{"compound": "ScPd₂Au", "space_group": "Pmmn", "method": "r2SCAN meta-GGA", "zz component of the Sc electric-field-gradient tensor in its principal axis system [×10²¹ V/m²]": 0.80, "scandium electric field gradient (EFG) asymmetry parameter": 0.51, "absolute value of eQV_zz/h at the scandium nucleus [MHz]": 4.27, "position of the highest-frequency peak in the scandium NQR spectrum [MHz]": 0.890, "zz component of the Pd electric-field-gradient tensor in its principal axis system [×10²¹ V/m²]": -3.12, "palladium electric field gradient (EFG) asymmetry parameter": 0.19}
{"compound": "Er3O2F5", "space_group": "Pnma", "method": "r²SCAN+rVV10", "shear elastic modulus [GPa]": 58, "modulus of elasticity in tension [GPa]": 150}
{"compound": "NbW₂", "space_group": "Fmmm", "method": "r2SCAN meta-GGA", "ħω_p (intraband, unscreened) [eV]": 7.22, "minimum unscreened plasma energy over polarizations [eV]": 6.94, "lowest volume plasmon energy Ep [eV]": 10.53, "plasmonic quality factor −ε1/ε2 at 633 nm": 0.16, "solar energy absorption of an opaque layer [%]": 35, "visible light transmittance of a 10 nm film [%]": 20}
{"compound": "In₃AsSb₂", "space_group": "F222", "method": "HSE06 hybrid DFT", "volume [Å^3/atom]": 25.7}